crystal, symmetry, case, theory, result, experiment
SrAg4Sb2, R-3m, -, vdW-DF-cx, ρ 8.01 g/cm^3; formation energy with respect to competing phases 19 meV per atom; DOS at the Fermi level 0.17 per eV per atom, -
Rb3RhH6, Fm-3m, -, r2SCAN meta-GGA, ρ 3.69 g/cm^3; formation energy with respect to competing phases -73 meV per atom; cohesive energy 2.56 eV atom⁻¹, -
BaSi3P2Se4, P21, -, r2SCAN+rVV10, ρ 4.03 g/cm^3; formation energy with respect to competing phases 46 meV per atom; cohesive energy 4.22 eV atom⁻¹, -
Ti4Be4Al, Immm, -, r2SCAN meta-GGA, ρ 3.59 g/cm^3; DOS at the Fermi level 0.507 per eV per atom, -
Ca2TiS4, Cmm2, -, r2SCAN meta-GGA, ρ 2.51 g/cm^3, -
LaBeB, P-6m2, -, r2SCAN meta-GGA, ρ 5.32 g/cm^3; formation energy with respect to competing phases 322 meV per atom; cohesive energy 4.63 eV atom⁻¹; DOS at the Fermi level 0.75 per eV per atom, -
TaMo2N2, P63/mmc, -, r2SCAN meta-GGA, ρ 11.54 g/cm^3; cohesive energy 6.48 eV atom⁻¹; DOS at the Fermi level 0.44 per eV per atom, -
AgMnTeO6, C2, -, DFT (PBE), ρ 5.77 g/cm^3; cohesive energy 4.03 eV atom⁻¹; DOS at the Fermi level 0.22 per eV per atom, -
Ag3Mn2F7, Cm, -, r2SCAN+U, ρ 5.72 g/cm^3; formation energy with respect to competing phases 49 meV per atom, -
Y2TaReN6, C2, -, r2SCAN meta-GGA, ρ 6.79 g/cm^3; formation energy with respect to competing phases -6 meV per atom; cohesive energy 6.44 eV atom⁻¹, -
Sr4MgRe2O12, R-3m, -, r2SCAN meta-GGA, ρ 6.58 g/cm^3; cohesive energy 5.72 eV atom⁻¹, -
Ba3MgTe4, I-43m, -, DFT (PBE), ρ 5.31 g/cm^3; formation energy with respect to competing phases 109 meV per atom; cohesive energy 3.58 eV atom⁻¹, -
CrSbF8, C2/c, -, r2SCAN+U, ρ 3.30 g/cm^3; formation energy with respect to competing phases 24 meV per atom, -
BaSnN2, P212121, no spin, r2SCAN meta-GGA, ρ 6.40 g/cm^3; cohesive energy 4.16 eV atom⁻¹, -
CoRh, P4/mmm, -, r2SCAN meta-GGA, ρ 10.55 g/cm^3; cohesive energy 5.06 eV atom⁻¹; DOS at the Fermi level 0.798 per eV per atom, -
Gd6MnSn2, P-62m, -, DFT (PBE), ρ 7.92 g/cm^3; formation energy with respect to competing phases 14 meV per atom; cohesive energy 4.01 eV atom⁻¹; DOS at the Fermi level 0.87 per eV per atom, -
Sr3HfNb2O9, P-3m1, no spin, r2SCAN meta-GGA, ρ 6.36 g/cm^3; cohesive energy 6.59 eV atom⁻¹; DOS at the Fermi level 0.286 per eV per atom, -
Li3AgO2, Ibam, -, r2SCAN meta-GGA, ρ 4.26 g/cm^3; formation energy with respect to competing phases 86 meV per atom; cohesive energy 3.68 eV atom⁻¹, -
LuTiSi, P4/nmm, -, r2SCAN meta-GGA, ρ 7.11 g/cm^3; formation energy with respect to competing phases -31 meV per atom; DOS at the Fermi level 0.43 per eV per atom, -
MnFe2O4, Cmcm, -, r2SCAN+U+rVV10, ρ 5.47 g/cm^3; formation energy with respect to competing phases 70 meV per atom, "MnFe2O4 (spinel, Fd-3m): density = 4.87 g/cm³ (X-ray density)"
Tl2MgSnS4, I-42m, -, r2SCAN meta-GGA, ρ 5.50 g/cm^3; formation energy with respect to competing phases 19 meV per atom; cohesive energy 3.40 eV atom⁻¹, -
(P3N3Br6)(Br2), P1, -, r2SCAN+D4, ρ 3.09 g/cm^3; formation energy with respect to competing phases 61 meV per atom, -
TlMnO2, P-1, -, DFT (PBEsol), ρ 7.45 g/cm^3, -
TlLuSe2, R-3m, -, rev-vdW-DF2, ρ 8.05 g/cm^3; formation energy with respect to competing phases -74 meV per atom, -